Simulation summary

r2SCAN with hybrid band edges predicts that the Hf$_{0.6}$Ge$_{0.4}$O$_{2}$/GaN interface (remark: a learned potential made the glass) has a valence-band offset ΔE$_{v}$ (barrier for holes) of 1.443 eV.